Computed values

lithium scandium oxide (LiScO₂) [I4₁/amd], F_O center, in the growth that favours it most by r²SCAN with HSE06 band edges (remark: further charges may be stable) → charge-state +1 formation energy (EF at the VB maximum) -4.13 eV, charge-state 0 formation energy (EF at the VB maximum) 1.22 eV
Sc₃Zn₉Al₂ [Immm] by r²SCAN → ρ × λ (worst axis) 20.1 ×10⁻¹⁶ Ω m²
Y2Mn3RuSi4 [P-4m2] by HISS (remark: doubtful) → atomic volume 17.3 Å^3/atom
BaTe [P63/mmc] by r²SCAN+rVV10 shifted to the HSE06 gap → ordinary refractive index at 589 nm 2.48, refractive index nc at 589 nm 2.83; vs experiment: BaTe (Fm-3m): refractive index = 2.44 (at 589 nm); BaTe (cubic, Fm-3m): refractive index = 2.44 (at 589 nm, 298 K)
Li₃ScCd₄ [P4/mmm] by r²SCAN → plasma frequency 5.87 eV, rms Fermi velocity ⟨v_F²⟩^(1/2) 7.46 ×10⁵ m/s, ρ·λ 11.4 ×10⁻¹⁶ Ω m², smallest principal plasma frequency 5.49 eV, maximum plasma frequency 6.05 eV, ρλ along the most favorable axis 10.7 ×10⁻¹⁶ Ω m²
Ru₂WAl [P4/mmm] by r²SCAN (remark: metallic, and in good metals electrons carry most of the heat) → B/G 2.00, longitudinal acoustic velocity 6.09 km/s, transverse acoustic velocity 3.33 km/s, mean acoustic wave velocity 3.72 km/s, T_Debye 460 K, minimum phonon thermal conductivity 1.2 W m-1 K-1
trisodium arsenide (Na₃As) [P6₃/mmc], (10-11) surface, terminated by Na over 2 Na, from the bulk band edges by r²SCAN → surface ionization energy 2.72 eV
BeGeAs2 [I-42d] by r²SCAN → mean static relative permittivity εs 12.2, average polar optical phonon energy ħω_po 36 meV, average phonon energy 33 meV
FeCo₅ [C2/m] by r²SCAN → magnetic moment per atom 2.07 μB per atom
CdRh2O4 [Fd-3m], at 300 K by r²SCAN → 50% thermal conductivity accumulation frequency 62 cm⁻¹, 90% thermal conductivity accumulation frequency 233 cm⁻¹
YMg₃Ag [P2₁/m] by r²SCAN → elastic constant C46 9.3 GPa
Cr3Si-type Nb₃Sb by r²SCAN → energy width of the hyperbolic regime 0.00 eV, chroma 3, color coordinate L* 80, CIELAB red–green component -3, CIELAB yellow-blue coordinate b* 1, lowest principal plasma energy 2.43 eV